At the r2SCAN+rVV10 level, Sr2FeO3Cl (P4/nmm) shows a cell volume V (Z = 2) of 217.6 Å³.
According to r2SCAN meta-GGA, Li2ZnSnS3 (R3m) has a cell volume (hexagonal axes, 21 atoms) of 418.9 Å³.